{"compound": "ScPd2AuZn2", "space_group": "P-3m1, no. 164", "method": "DFT-r2SCAN", "width of the hyperbolic frequency range [eV]": 0.00, "avg. Im ε_inter for λ from 800 to 2500 nm": 28}
{"compound": "BaIrAl2", "space_group": "R3m, no. 160", "method": "DFT-r2SCAN", "unscreened plasma frequency [eV]": 4.16, "√⟨v_F²⟩ [×10⁵ m/s]": 6.44, "product of electrical resistivity ρ and carrier mean free path λ [×10⁻¹⁶ Ω m²]": 19.4, "min. plasma freq. [eV]": 1.81, "Drude plasma energy (maximum over directions) [eV]": 4.93, "ρλ along the most favorable axis [×10⁻¹⁶ Ω m²]": 14.0}
{"compound": "TaMoW2", "space_group": "Fm-3m, no. 225", "method": "DFT-PBEsol", "average Fermi velocity [10⁵ m/s]": 7.877, "VRH shear modulus G [GPa]": 121.2, "Young's modulus E in the Hill approximation [GPa]": 318.4, "elastic constant C11 [GPa]": 470.1, "elastic constant C12 [GPa]": 190.8, "elastic constant C44 [GPa]": 110.3}
{"compound": "Nb6NiCu", "space_group": "Pm-3", "method": "DFT-r2SCAN", "crystallographic density Dx [g/cm³]": 8.58, "energy above the convex hull of competing phases [meV atom⁻¹]": 65, "energy of cohesion [eV per atom]": 5.89, "N(EF) [per eV per atom]": 1.29}
{"compound": "ZrFe3Ge2", "space_group": "P63/mmc, no. 194", "method": "DFT-r2SCAN", "elongation of the Wulff shape": 1, "flatness of the equilibrium crystal habit": 1.07, "weighted surface energy of the Wulff shape [J/m^2]": 1.74, "formation energy of a 5-nanometer particle [eV per atom]": -0.112, "Wulff shape sphericity Ψ": 0.97}
{"compound": "Ba2AuGa4Ge3", "space_group": "P-4m2", "method": "DFT-r2SCAN", "C_abs/V of a small sphere in water (400–700 nm) [μm²/μm³]": 13, "C_abs/V of a small sphere in water (700–1350 nm) [μm²/μm³]": 4.5}
{"compound": "La8Ge3SbTe4", "space_group": "R-3m, no. 166", "method": "r2SCAN+rVV10", "number of electrons in occupied 5d states per La atom": 2.0, "number of electrons in occupied 4f states per La atom": 0.1, "lanthanum 4f band centre (filled states only, Fermi level at zero) [eV]": -1.71, "number of electrons in occupied 4s states per Ge atom": 1.4, "germanium 4s band centre (filled states only, Fermi level at zero) [eV]": -7.47, "number of electrons in occupied 4p states per Ge atom": 3.1}
{"compound": "Pb2Sn2S2TeSe", "space_group": "C2/m, no. 12", "method": "DFT (LDA)", "remark": "doubtful: it includes the strain energy of another functional's geometry", "ΔEf [eV per atom]": -0.45}
{"compound": "Si5C", "space_group": "P3m1", "system": "+0.8% biaxial strain in the (0001) plane", "method": "Tersoff (force field)", "lowest optical phonon frequency at Γ (imaginary shown as negative) [cm^-1]": 130.8}
{"compound": "amorphous (In2O3)0.379(SiO2)0.359(WO3)0.262", "method": "r2SCAN with HSE06's shift", "remark": "a learned potential made the glass", "calculated E_Tauc [eV]": 4.006, "n at 633 nm": 1.880}
{"compound": "Be3Al2Si6O18", "space_group": "P6/mcc", "method": "rev-vdW-DF2", "unit-cell parameter a [Å]": 9.281, "lattice parameter c [Å]": 9.255, "observed": "a = 9.21, c = 9.17 Å (beryl, alkali-free natural beryl)"}
{"compound": "SrAgO2", "space_group": "C2/m", "system": "at 300 K", "method": "DFT-r2SCAN", "lattice thermal conductivity κL [W/m·K]": 5.5, "isotopically pure κph [W/m·K]": 5.6, "polycrystalline lattice thermal conductivity (100 nm grain size) [W/m·K]": 4.0, "phonon thermal diffusivity [mm²/s]": 2.4, "isochoric heat capacity per unit volume [MJ/(m³ K)]": 2.32, "mode-heat-capacity-weighted average anharmonic linewidth as a percentage of frequency": 1.9}